DFT results

TiAl5 (space group Amm2) was studied in SOGGA11, where its unit cell volume equals 202.5 Å³, its number of atoms in the cell equals 12 and its volume per atom equals 16.88 Å³.

LiTa2SbO8 (space group Cmmm) was studied in r²SCAN, where its unit cell volume (Z = 2) equals 271.9 Å³.

Within MACE-MPA-0 (machine-learned potential), Sc2TaNbO8 (space group Cmmm) is found to have a unit cell volume of 293.6 Å³ and a number of formula units Z of 2.

CoBr2 (space group P-3m1) was studied in r2SCAN+U+rVV10, where its unit cell volume (Z = 1) equals 74.10 Å³ and its volume per atom equals 24.70 Å³.

Within r2SCAN+rVV10, HgV4Te8 (space group F-43m) is found to have a unit cell volume (52 atoms) of 1389 Å³.

Within GGA-PBEsol, TiTaPtAl3 (space group Amm2) is found to have a unit cell volume of 184.9 Å³, a number of formula units Z of 2 and a volume per atom of 15.41 Å³.

HfZrTi2O8 (space group P2) was studied in GGA-PBE, where its unit cell volume equals 139.1 Å³, its number of atoms in the cell equals 12 and its volume per atom equals 11.59 Å³.

ZnAsSe (space group P-3m1) was studied in DFT-LDA, where its unit cell volume (6 atoms) equals 148.1 Å³.

KO (space group P4_2/mnm) was studied in r²SCAN (remark: doubtful: two programs disagree under PBEsol), where its unit cell volume (8 atoms) equals 162.0 Å³.

Within DFT-LDA, PbSn (space group F222) is found to have a unit cell volume (Z = 20) of 1149 Å³.

Within GGA-PBEsol, Ta6WMo5 (space group Immm) is found to have a unit cell volume (24 atoms) of 392.4 Å³.

Within rev-vdW-DF2, 1T-ZrS2 is found to have a unit cell volume (3 atoms) of 67.16 Å³.